Calculated properties

Calculations on W$_{7}$N (Amm2) with phonons alone in r2SCAN, at 300 K yield a mean free path of electrons at 300 K in r2SCAN of 6.4 nm. With phonons alone in r2SCAN, at 300 K, we obtain for Pd$_{5}$Al$_{6}$ (P-3m1) a mean free path of electrons at 300 K in r2SCAN of 11.8 nm. With phonons alone in r2SCAN, at 300 K, we obtain for Tb$_{3}$RhGe$_{3}$ (C2/m) a mean free path of electrons at 300 K in r2SCAN of 3.6 nm.